First-principles data

When Zr3Se (I-4) is calculated with PET-OMat-S (machine-learned potential), the conventional cell volume is 665.6 Å³ and the number of atoms in the cell is 32.
When Ba2CuO2ClBr (Fmm2) is calculated with PBEsol (remark: doubtful: it relaxed to a cell whose proportions differ from the given one's by over 8%), the volume of the unit cell is 568.4 Å³ and the number of atoms in the cell is 28.
We ran PET-MAD-S 1.6 (machine-learned potential) on ζ′-Au5Sn and found that its unit cell volume (hexagonal axes, 18 atoms) is 335.2 Å³.
When Cu3AsS4 (I-42m) is calculated with PET-OMAD-S (machine-learned potential), the cell volume is 284.4 Å³ and the number of atoms in the cell is 16.